We ran r2SCAN on NbPd₃Te (Pmmm) and found that its K0 is 48 GPa.